Crystal; Space group; System; Theory; Remark; Formation energy E_f [eV]
HgCd₃Te₄; P4̄3m; Va_Cd (q = 0) center, Cd-rich; r2SCAN+rVV10; -; 2.5
β-bismuth tetratitanate; -; Va_O (q = 0) center, O-rich; r²SCAN; -; 3.8
α-sodium dodecahydrododecaborate; -; Va_H (q = 0) center, site 4e at 0.0 0.05 0.62, H-rich; r²SCAN; -; 2.1
Y₃GeN; Cmcm; Va_N (q = 0) center, N-rich; r²SCAN; -; 4.0
layered perovskite distrontium ruthenate; -; Va_O (q = 0) center, O-rich; r²SCAN; -; 3.7
Tl₃USb₃S₈; R3̄m; Va_Tl (q = 0) center, Tl-rich; r2SCAN+rVV10; Another defect let the crystal relax to a form that is 4 meV per atom lower, so the crystal is unstable at 0 K; 0.8
Al₄P₃As; Amm2; Va_P (q = 0) center (site 2 of 4), 32-atom cell, from the pure elements; PBEsol; -; 4.0
InGa3As2Sb2; Cmm2; neutral As-on-Sb antisite, 32-atom cell, from the pure elements; r²SCAN; -; -0.4
zinc telluride; P3̄m1; Hᵢ (q = 0) center, 36-atom cell, Zn-rich; r2SCAN+D3(BJ); doubtful; 1.9
Cs₃GeF₇; P4/mbm; Csᵢ (q = 0) center, 44-atom cell, from the pure elements; HSE06; doubtful: it includes the strain energy of another functional's geometry; 2.7
Lu₂TiO₅; C2/c; Va_Ti (q = 0) center, 32-atom cell, from the pure elements; MACE-MPA-0 (machine-learned potential); doubtful: the cell's symmetry or starting geometry may have kept it from a lower structure; 12.9
SnGe₃; I4̄2d; Hᵢ (q = 0) center, 32-atom cell, Ge-rich; r2SCAN+SOC; doubtful: it includes the strain energy of another functional's geometry; 1.5